DFT results

Crystal & Functional & Remark & Result \\
\hline
amorphous zirconia with a GaTi overlayer & r2SCAN & a learned potential made the glass & work function of the separated electrode 3.57 eV; work of adhesion W$_{ad}$ for rigid separation 2.69 J m-2 \\
crystalline Ru3Os on amorphous Al2O3 & r2SCAN & a learned potential made the glass & work function of the separated electrode 5.051 eV; work of adhesion W$_{ad}$ for rigid separation 1.292 J m-2 \\
amorphous alumina with a crystalline Ta$_{3}$ZrN$_{4}$ overlayer, with 4.5 interfacial O atoms per nm² & r2SCAN & a learned potential made the glass & work function of the separated electrode 5.648 eV \\
amorphous zirconia with a crystalline Nb$_{3}$MoC$_{4}$ overlayer, with 4.5 interfacial O atoms per nm² & r2SCAN & a learned potential made the glass & work function of the separated electrode 5.216 eV \\
amorphous alumina with a crystalline Nb$_{3}$Hf overlayer, with 2 interfacial O atoms per nm² & r2SCAN & a learned potential made the glass & work function of the separated electrode 4.394 eV; work of adhesion W$_{ad}$ for rigid separation 2.754 J m-2 \\
amorphous zirconia with a SnTa overlayer & r2SCAN & a learned potential made the glass & work function of the separated electrode 4.36 eV; work of adhesion W$_{ad}$ for rigid separation 0.571 J m-2 \\
crystalline HfN on amorphous ZrO2 with 2 O/nm² between them & r2SCAN & a learned potential made the glass & work function of the separated electrode 4.851 eV; work of adhesion W$_{ad}$ for rigid separation 4.882 J m-2 \\
amorphous alumina with a LaTl overlayer & r2SCAN & a learned potential made the glass & work function of the separated electrode 2.65 eV; work of adhesion W$_{ad}$ for rigid separation 2.22 J m-2 \\